## C6H7NS in Pc
r2SCAN+rVV10 results
conventional cell volume (Z = 2): 296.4 Å³

## Mg<sub>3</sub>ZnO<sub>4</sub> in P4/mmm
PET-MAD-S 1.6+D3(BJ) (machine-learned potential) results
conventional cell volume (8 atoms): 74.10 Å³

## Ca<sub>4</sub>Sn<sub>4</sub>Te<sub>7</sub>Se in I4mm
r2SCAN+rVV10 results
volume of the conventional unit cell: 1004 Å³
number of formula units Z: 2
volume per atom: 31.38 Å³

## ZrCd<sub>3</sub> in Pm-3m
r²SCAN results
cell volume V: 84.48 Å³
number of atoms in the cell: 4
volume per atom: 21.12 Å³

## tetradymite-type Sb<sub>2</sub>SeTe<sub>2</sub>
LDA results
cell volume (hexagonal axes): 442.3 Å³
number of atoms in the cell: 15
volume per atom: 29.49 Å³

## KBi2 in Fd-3m
PET-OMat-S (machine-learned potential) results
unit cell volume (24 atoms): 883.6 Å³
volume per atom: 36.82 Å³

## TiPN<sub>3</sub> in Cc
r²SCAN results
unit cell volume: 262.6 Å³
number of formula units Z: 4

## Na<sub>2</sub>AgCeCl<sub>8</sub> in P-1
r2SCAN+rVV10 results
unit cell volume (12 atoms): 314.6 Å³

## Hf<sub>4</sub>Nb in P-3m1
LDA results
cell volume: 202.9 Å³
number of formula units Z: 2

## Au<sub>2</sub>Ga<sub>2</sub>Se<sub>3</sub>Te in P3m1
PBE+D3(BJ) results
remark: doubtful
unit cell volume: 214.1 Å³
number of atoms in the cell: 8

## LaP (lanthanum phosphide) in Cmcm
PBE results
unit cell volume (8 atoms): 209.4 Å³
volume per atom: 26.18 Å³

## Zn4TaNbN6 in C2
PBEsol results
conventional cell volume: 293.6 Å³
number of atoms in the cell: 24